DFT results

Formula  Space group  Method  Bulk modulus B_0 [GPa]
B4As3P  P-43m  AM05  147